{"compound": "TlPbI3", "space_group": "Pm-3m", "method": "rVV10", "unit cell volume [Å³]": 248.6, "number of atoms in the cell": 5, "volume per atom [Å³]": 49.72}
{"compound": "Au2KPSe4", "space_group": "I222", "method": "SevenNet-l3i5 (machine-learned potential)", "volume of the conventional unit cell (Z = 2) [Å³]": 474.1, "volume per atom [Å³]": 29.63}
{"compound": "Ti4NbN5", "space_group": "R-3m", "method": "PBEsol", "volume of the conventional unit cell (hexagonal axes, 30 atoms) [Å³]": 286.1}
{"compound": "Sn2AgAuCu", "space_group": "P3m1", "method": "HSE06", "conventional cell volume [Å³]": 103.0, "number of formula units Z": 1}
{"compound": "In3PAsSb", "space_group": "P3m1", "method": "PBEsol", "conventional cell volume (Z = 1) [Å³]": 175.9}
{"compound": "Tl4Si5O12", "space_group": "C2/c", "method": "r²SCAN", "unit-cell volume [Å³]": 1418, "number of atoms in the cell": 84}
{"compound": "In8As7P", "space_group": "F-43m", "method": "r2SCAN+rVV10", "cell volume [Å³]": 1777, "number of formula units Z": 4}
{"compound": "TiNa2O3", "space_group": "R-3", "method": "r²SCAN", "cell volume (hexagonal axes) [Å³]": 398.5, "number of atoms in the cell": 36, "volume per atom [Å³]": 11.07}